Computed values

Task: estimate the DFT (PBEsol) result for orthorhombic TiCuGaAl [Pmmm].
Answer: conventional cell volume 56.45 Å³, number of formula units Z 1 and volume per atom 14.11 Å³

Q: What does DFT (PBEsol) give for tetragonal BaZnSiGe2 [I4mm]?
A: The conventional cell volume is 210.8 Å³, the number of atoms in the cell is 10 and the volume per atom is 21.08 Å³.

Q: What does hybrid DFT (HSE06) give for perovskite SrNbNO2?
A: The conventional cell volume is 257.2 Å³, the number of atoms in the cell is 20 and the volume per atom is 12.86 Å³.

Task: estimate the r2SCAN+U result for tetragonal ZnMnWO6 [P42nm].
Answer: conventional cell volume (Z = 2) 186.8 Å³ and volume per atom 10.38 Å³

Q: What does DFT (r2SCAN) give for hexagonal LaPt3Ga2 [P6/mmm]?
A: The conventional cell volume is 109.8 Å³ and the number of formula units Z is 1.

Q: What does r2SCAN+rVV10 give for tetragonal CaLa2InO [P4/mmm]?
A: The conventional cell volume is 124.9 Å³ and the number of atoms in the cell is 5.

Task: estimate the DFT (r2SCAN) result for tetragonal LaPt2Ge2 [I4/mmm].
Answer: conventional cell volume (Z = 2) 198.2 Å³ and volume per atom 19.82 Å³

Task: estimate the DFT (r2SCAN) result for orthorhombic TiFeBe4 [Cmmm].
Answer: conventional cell volume (Z = 2) 120.8 Å³ and volume per atom 10.07 Å³

Q: What does PBE+D3(BJ) give for Ca2SiO4 [P21/c]?
A: The conventional cell volume (Z = 4) is 379.7 Å³.

Task: estimate the Stillinger-Weber (force field) result for orthorhombic Hg2ZnSSe2 [Cmc21].
Answer: conventional cell volume (Z = 4) 604.7 Å³

Task: estimate the hybrid DFT (HSE06) result for monoclinic CdIn2Te2Se2 [C2].
Answer: conventional cell volume (Z = 2) 463.3 Å³

Task: estimate the DFT (r2SCAN) result for trigonal In3Al3PSb5 [P3m1].
Answer: conventional cell volume (Z = 1) 367.4 Å³

Task: estimate the DFT (r2SCAN) result for NaLiGeO3 [C2].
Answer: conventional cell volume (24 atoms) 299.0 Å³ and volume per atom 12.46 Å³

Q: What does PBE+U give for monoclinic AuCoAsO4 [P21/c]?
A: The conventional cell volume is 477.1 Å³ and the number of atoms in the cell is 28.

Q: What does SevenNet-l3i5 (machine-learned potential) give for tetragonal NiCu3Al [I4mm]?
A: The conventional cell volume is 121.5 Å³ and the number of atoms in the cell is 10.

Q: What does DFT (PBEsol) give for monoclinic NaB3O5 [P21/c]?
A: The conventional cell volume (Z = 12) is 1214 Å³.

Q: What does DFT (PBEsol) give for orthorhombic BaSrZrTiO6 [Pmmm]?
A: The conventional cell volume is 133.1 Å³, the number of atoms in the cell is 10 and the volume per atom is 13.31 Å³.

Q: What does DFT (r2SCAN) give for rhombohedral GdY2H4 [R-3m]?
A: The conventional cell volume (hexagonal axes) is 630.8 Å³ and the number of formula units Z is 6.

Q: What does r2SCAN+U give for orthorhombic Mn(BF4)F [Pnma]?
A: The conventional cell volume (28 atoms) is 365.4 Å³.

Task: estimate the revPBE result for Na2CdGe2Se6 [Cc] (remark: it relaxed far from the starting structure).
Answer: conventional cell volume 1462 Å³ and number of formula units Z 4

Task: estimate the DFT (PBEsol) result for cubic ZrRu2Sn [Fm-3m].
Answer: conventional cell volume (16 atoms) 261.0 Å³ and volume per atom 16.31 Å³

Task: estimate the PET-MAD-S 1.6 (machine-learned potential) result for orthorhombic PtSi.
Answer: conventional cell volume (Z = 4) 121.3 Å³ and volume per atom 15.16 Å³

Q: What does r2SCAN+U give for triclinic CuMgTi2O6 [P-1]?
A: The conventional cell volume is 207.0 Å³, the number of formula units Z is 2 and the volume per atom is 10.35 Å³.

Task: estimate the DFT (PBEsol) result for trigonal Ca2ZnO3 [P-3m1].
Answer: conventional cell volume (Z = 1) 72.54 Å³